Computed values

| compound | symmetry | system | method | result |
|---|---|---|---|---|
| Ti4FeGeSb2 | I4/mcm | double counting: fixed, kelvin: 600 | PBEsol+DMFT at 600 K with a fixed double counting | DMFT magnetic-ion character of the band-edge states (lesser of the two edge values, 0 if there is no gap or a broad band defines it) 0.0 % |
| CrSbO3 | R3m | double counting: following, kelvin: 600 | PBEsol+DMFT at 600 K | DMFT magnetic-ion character of the band-edge states (lesser of the two edge values, 0 if there is no gap or a broad band defines it) 71 %; DMFT average long-lived local moment per Cr atom 2.9 Bohr magnetons |
| G-phase Nb6Fe16Si7 | - | - | PBEsol+DMFT at 600 K with a fixed double counting | DMFT magnetic-ion character of the band-edge states (lesser of the two edge values, 0 if there is no gap or a broad band defines it) 0.0 % |
| D022 VNi3 | - | - | PBEsol+DMFT at 600 K with a fixed double counting | DMFT magnetic-ion character of the band-edge states (lesser of the two edge values, 0 if there is no gap or a broad band defines it) 0.0 % |
| MnCr2O6 | P42/mnm | double counting: following, kelvin: 600 | PBEsol+DMFT at 600 K | DMFT magnetic-ion character of the band-edge states (lesser of the two edge values, 0 if there is no gap or a broad band defines it) 0.0 % |
| Sr2PbO4-type Mn2GeO4 | - | - | PBEsol+DMFT at 600 K | DMFT magnetic-ion character of the band-edge states (lesser of the two edge values, 0 if there is no gap or a broad band defines it) 0.0 %; DMFT average long-lived local moment per Mn atom 4.8 Bohr magnetons |
| orthorhombic LuCrO3 | - | double counting: following, kelvin: 600 | PBEsol+DMFT at 600 K | DMFT magnetic-ion character of the band-edge states (lesser of the two edge values, 0 if there is no gap or a broad band defines it) 74 % |
| L10 FePd | - | double counting: fixed, kelvin: 600 | PBEsol+DMFT at 600 K with a fixed double counting | DMFT magnetic-ion character of the band-edge states (lesser of the two edge values, 0 if there is no gap or a broad band defines it) 0.0 % |
| MoMnP | P-62m | double counting: fixed, kelvin: 600 | PBEsol+DMFT at 600 K with a fixed double counting | DMFT magnetic-ion character of the band-edge states (lesser of the two edge values, 0 if there is no gap or a broad band defines it) 0.0 %; DMFT average long-lived local moment per Mn atom 1.1 Bohr magnetons |